We ran PBEsol+DMFT at 600 K, paramagnetic on SrNb4O6 (P4/mmm) and found that its DMFT mass enhancement is 1.12, its electronic specific heat coefficient γ per formula unit from dynamical mean-field theory is 8.4 mJ/(mol K²), its DMFT local moment μ_loc (instantaneous) is 1.575 μ_B, its DMFT local moment m_loc on long timescales is 0.10 μ_B and its band gap of the paramagnetic state from DMFT is 0.0 eV.